Formula; Space group; System; Functional; Remark; Formation energy from the elements [eV atom⁻¹]
CdIn4P4Se; R3m; -; r²SCAN+D3(BJ); -; -0.43
Hg2Ga2Se3Te; R3m; -; optB86b-vdW; doubtful: it includes the strain energy of another functional's geometry; -0.13
Cu2CdSiSe4; Pmn21; -; MACE-MPA-0+D3(BJ) (machine-learned potential); -; -0.36
LuScCu4O8; I-4; -; r2SCAN; -; -1.85
NaGe2O2(AsO4); C2/c; -; r2SCAN; -; -1.69
K2CdGeSe4; I-42m; -; PBEsol+D3(BJ); doubtful: it includes the strain energy of another functional's geometry; -0.82
Na6Tl3In; P21/m; -; r2SCAN; -; -0.14
MgTaO3; Pbcn; no spin; r2SCAN; -; -2.92
Cs2CrUO6(IO3)2; P21/c; -; r2SCAN; -; -1.72
TaNb3Co4Ge4; P-43m; -; PBEsol; -; -0.57
CeRu4Sn6; I-42m; -; r2SCAN; -; -0.36
SbSeS; Cm; -; r²SCAN+rVV10; doubtful: it includes the strain energy of another functional's geometry; -0.26